Computed values

1. CaRh6Bi4 (P-6m2): DFT (r2SCAN) minimum rhodium–bismuth bond distance d_min 2.65 Å, minimum calcium–bismuth bond distance d_min 3.26 Å
2. CoLa2NiRh2 (C2/m), -0.8% uniaxial strain along [010]: DFT (r2SCAN) lattice parameter a 8.945 Å, lattice parameter b 5.458 Å, unit-cell parameter c 5.140 Å, ρ_calc 9.645 g cm⁻³, ⟨dNN⟩ 2.730 Å, shortest Co–neighbor distance in the first coordination shell 2.570 Å
3. sodium hexafluoromanganate(III) (Na3MnF6) (P21/c): r2SCAN+U fully spin-polarised energy range at the top of the valence band 2.19 eV, energy of the other spin channel's band edge above the conduction band minimum 2.09 eV
4. CuGaAl2O5 (P3m1): DFT (r2SCAN) ρ_calc 4.99 g cm⁻³, energy above the lowest-energy combination of other phases 63 meV per atom, energy of cohesion 5.58 eV/atom